Task: estimate the HSE06 result for CsRb2ScCl6 (space group P21/c, #14).
Answer: calculated smallest direct band-gap energy Eg,dir 5.77 eV and calculated energy gap including spin-orbit interaction 5.67 eV

Task: estimate the the study of adsorption in HSE06 (starting from r2SCAN's structures) result for the (11-21) surface of ErMgAu (space group P-62m).
Answer: DFT-HSE06 adsorption energy of atomic hydrogen -0.95 eV

Q: What does r2SCAN + SOC give for electrons in SrCu2O2 (space group I41/amd, #141)?
A: The Seebeck coefficient at 900 K and a carrier concentration of 1e+18 cm⁻³ is -688 uV/K, the Seebeck coefficient at 900 K and a carrier concentration of 1e+19 cm⁻³ is -491 uV/K, the Seebeck coefficient at 900 K and a carrier concentration of 1e+20 cm⁻³ is -300 uV/K and the Seebeck coefficient at 900 K and a carrier concentration of 1e+21 cm⁻³ is -132 uV/K.

Task: estimate the r²SCAN result for RbNaSiF6 (space group P312, #149).
Answer: average Bader volume per Rb atom 27.3 Å^3, average Bader volume per Na atom 8.3 Å^3, average Bader volume per Si atom 2.3 Å^3 and average Bader volume per F atom 16.1 Å^3

Q: What does r²SCAN give for TlMnScS3 (space group Cmcm, #63)?
A: The E above hull is 43 meV/atom, the cohesion energy is 4.43 eV per atom, the ρ_calc is 4.84 g/cm^3 and the formation energy with SOC is -1.365 eV per atom.

Task: estimate the r2SCAN shifted to the HSE06 gap result for HoTmO2(CN2) (space group P3m1, #156) (remark: 4f levels left out).
Answer: optical absorption edge at 1 μm⁻¹ (direct transitions only) 6.09 eV, calculated optical absorption onset relative to Eg 0.85 eV, optical absorption edge at 10 μm⁻¹ (direct transitions only) 6.44 eV, direct absorption coefficient at 589 nm 0.00 per μm and photovoltaic efficiency limit of a 0.5 μm film from direct optical transitions 0.0 %

Q: What does r²SCAN give for the HfTa3N6 (10-1) surface (space group P21/m, #11)?
A: The E_surf is 1.5 J/m2.

Task: estimate the r2SCAN+rVV10 result for NaCeSe4 (space group P4/nbm).
Answer: number of electrons in occupied 5d states per Ce atom 1.9, number of electrons in occupied 4f states per Ce atom 1.2, occupied Ce 4f band center relative to the valence band maximum -0.38 eV, number of electrons in occupied 4p states per Se atom 4.4 and occupied Se 4p band center relative to the valence band maximum -3.28 eV

Q: What does r2SCAN+rVV10 give for Dy3GaO6 (space group Cmc21, #36)?
A: The ρ_calc is 8.31 g/cm^3 and the energy relative to competing phases is -7 meV/atom.

Task: estimate the r²SCAN result for WMo2MnB4 (space group Amm2).
Answer: W 5d projected DOS at the Fermi level (states/eV per W atom) 0.60, Mo 4d projected DOS at the Fermi level (states/eV per Mo atom) 0.63, Mn 3d projected DOS at the Fermi level (states/eV per Mn atom) 0.62 and B 2p projected DOS at the Fermi level (states/eV per B atom) 0.095

Q: What does r2SCAN+rVV10 give for monoclinic Nb2Se(100) deposited on cubic CuI(110) (remark: this method failed a lab check: work of separation)?
A: The work of separation is 0.84 J/m2.

Q: What does r²SCAN give for the In4Se5S (401) surface (space group C2/m, #12)?
A: The E_surf is 0.2 J/m2.